Task: estimate the r2SCAN+rVV10 result for Y8C3I9 (C2/m).
Answer: magnetic moment 0.00 μB/formula unit

Q: What does r2SCAN give for Li4NiSi2O7 (Cc, no. 9) (remark: other calculations of this phase find no net moment)?
A: The magnetic moment is 2.00 μB/formula unit.